{"formula": "RaB6", "sg": "Pm-3m", "xc": "r²SCAN", "theoretical bandgap [eV]": 0.35}
{"formula": "TmTb2Na3S6", "sg": "C2/m", "xc": "HSE06", "remark": "4f levels left out", "theoretical bandgap [eV]": 3.20}
{"formula": "KTlPbI4", "sg": "Cm", "xc": "HSE06", "theoretical bandgap [eV]": 3.05}
{"formula": "HoSeF", "sg": "Pnma", "xc": "HSE06", "remark": "4f levels left out", "theoretical bandgap [eV]": 3.82}
{"formula": "InPt5Ge", "sg": "P4/mmm", "xc": "r²SCAN", "theoretical bandgap [eV]": 0.00}
{"formula": "InMo4GeC2", "sg": "P-6m2", "case": "(11-20) face, 4.7 Å film", "xc": "HSE06", "theoretical bandgap [eV]": 0.00}
{"formula": "AlLaSrGeO6", "sg": "F-43m", "xc": "HSE06", "theoretical bandgap [eV]": 5.22}
{"formula": "LaAg2HgSi", "sg": "I4mm", "xc": "HSE06", "theoretical bandgap [eV]": 0.00}
{"formula": "strontianite (SrCO3)", "sg": "Pnma", "xc": "HSE06", "theoretical bandgap [eV]": 6.45}
{"formula": "inverse perovskite SnSr3O", "case": "+1.2% biaxial strain in the (001) plane", "xc": "r²SCAN", "theoretical bandgap [eV]": 0.00}
{"formula": "NiSmSi", "sg": "I4_1md", "xc": "HISS", "theoretical bandgap [eV]": 0.00}
{"formula": "Fe2LiI6", "sg": "C2/c", "xc": "r2SCAN+U+rVV10", "theoretical bandgap [eV]": 0.98}